crystal  symmetry  method  cell volume V (Z = 2) [Å³]  volume per atom [Å³]
BaZnPF  P4/nmm  DFT-PBE  165.6  20.70